DFT-r2SCAN run on Ti2CH (#166) finished: total magnetic moment per formula unit = 0.00 μB
DFT-r2SCAN run on Y2AlGe (P21/m) (remark: the magnetic order is undecided) finished: total magnetic moment per formula unit = 0.43 μB
r2SCAN+SOC run on Fe3Al2Sn (#164) (remark: another spin order may be lower) finished: total magnetic moment per formula unit = 5.98 μB
revPBE run on CoPt2Ni (Pmmm) finished: total magnetic moment per formula unit = 3.39 μB